ZrTi2Ru (P4mm) | PET-OMAD-S (machine-learned potential) | unit cell volume 66.84 Å³ | number of atoms in the cell 4
MgCd2S2Te (Cm) | DFT (PBEsol) | unit cell volume (Z = 2) 324.2 Å³ | volume per atom 27.01 Å³
Mg₂Ti₄CN (P3̄m1) | DFT (PBEsol) | unit cell volume (8 atoms) 118.0 Å³
RuAl₅ (P6̄2m) | MACE-MPA-0 (machine-learned potential) | unit cell volume (Z = 1) 87.84 Å³
Fe4Ga2SnGe (I4/mmm) | DFT (PBEsol) | unit cell volume (32 atoms) 394.9 Å³
Ti₃FeO₆ (Cmc2₁) | r2SCAN meta-GGA | unit cell volume 388.8 Å³ | number of atoms in the cell 40
NbRuIn₂Sn₃ (Pmm2) | r2SCAN meta-GGA | unit cell volume (Z = 11) 1962 Å³
Ba₃SnO₅ (Amm2) | r2SCAN meta-GGA | unit cell volume 318.6 Å³ | number of atoms in the cell 18 | volume per atom 17.70 Å³
LaYMn₂Os₂P₄ (C222) | HSE06 hybrid DFT | unit cell volume 313.1 Å³ | number of atoms in the cell 20
C₁₂H₄I₄O₂S₄ (P1̄) | optPBE-vdW | unit cell volume 461.3 Å³ | number of formula units Z 1 | volume per atom 17.74 Å³
Mg₄TeSe₃ (Pm3̄m) | DFT (PBEsol) | unit cell volume 173.6 Å³ | number of formula units Z 1
Cd₂GeS₄ (I4̄2m) | r2SCAN meta-GGA | unit cell volume (14 atoms) 355.6 Å³
strontium aluminum niobate (Sr₂AlNbO₆) (P4/mmm) | SevenNet-0 (machine-learned potential) | unit cell volume 124.9 Å³ | number of atoms in the cell 10 | volume per atom 12.49 Å³
ScTaO4 (Cmmm) | SevenNet-l3i5 (machine-learned potential) | unit cell volume 146.4 Å³ | number of formula units Z 2
HgAlSBr (P3m1) | DFT (PBEsol) | unit cell volume 107.3 Å³ | number of atoms in the cell 4
V₂SnO₆ (Cm) | MACE-MPA-0 (machine-learned potential) | unit cell volume 212.0 Å³ | number of atoms in the cell 18 | volume per atom 11.78 Å³